DFT results

WMo3S8 (P-6m2) by rVV10 -> cell volume 222.6 Å³, number of atoms in the cell 12, volume per atom 18.55 Å³
Au2V (Cmcm) by MACE-MPA-0 (a learned potential that was trained on PBE), at its own relaxed structure and not DFT's (remark: in space group I4/mmm) -> cell volume 200.9 Å³, number of formula units Z 4
AlZnPS (R3m) by DFT-r2SCAN -> cell volume (hexagonal axes, 12 atoms) 240.4 Å³
BiSb3S4Te2 (Pm) by r²SCAN+D3(BJ) -> cell volume 279.0 Å³, number of atoms in the cell 10
IrPtTeSe3 (Pm) by DFT-r2SCAN -> cell volume 273.6 Å³, number of atoms in the cell 12
YNa2AsO4 (P2/m) by DFT-r2SCAN -> cell volume 103.1 Å³, number of formula units Z 1
CoLiC2O6 (R-3) by DFT-r2SCAN -> cell volume (hexagonal axes, Z = 3) 255.2 Å³
NbCoTe2 (P2_1/c) by r²SCAN+rVV10 -> cell volume 364.2 Å³, number of atoms in the cell 16, volume per atom 22.76 Å³